Compound & Functional & Remark & Calculated bandgap with tail states [eV] \\
\hline
amorphous La2O3–SiO2–Al2O3 (29.6 mol% La2O3, 51.9 mol% SiO2, 18.5 mol% Al2O3) & r2SCAN & a learned potential made the glass & 4.488 \\
amorphous Si52La48 oxynitride with 6% N & r2SCAN & a learned potential made the glass & 3.883 \\
amorphous SiO2–TiO2–Y2O3 (87.6 mol% SiO2, 9.3 mol% TiO2, 3.1 mol% Y2O3) & r2SCAN & a learned potential made the glass & 3.319 \\
amorphous SiO2–Ta2O5–Al2O3 (65.8 mol% SiO2, 30.2 mol% Ta2O5, 4 mol% Al2O3) & HSE06 & a learned potential made the glass & 5.021 \\